| formula | space group | method | remark | magnetic moment per formula unit [μB] |
|---|---|---|---|---|
| SnVO3F | Pmn21 | r²SCAN+rVV10 | the magnetic order is undecided | 1.99 |
| Si2O3F2 | I213 | DFT-PBE | - | 0.00 |
| RaAu2SnTe4 | I222 | r²SCAN+rVV10 | - | 0.00 |
| tetragonal erbium cobalt silicide (ErCoSi) | P4/nmm | DFT-r2SCAN | 4f moments left out | 0.00 |
| tetragonal intermetallic FeRhPt | P4/nmm | SCAN+rVV10 | another spin order may be lower | 3.53 |
| hexagonal cerium rhodium silicide (CeRh₆Si₄) | P6̄m2 | DFT-r2SCAN | - | 0.00 |
| Nb2TiO6 | P-3m1 | rSCAN | another spin order may be lower | 0.60 |
| monoclinic Cu₃Ni₄MnV₁₆O₄₈ | C2 | DFT-HSE06 | the magnetic order is undecided | 10.00 |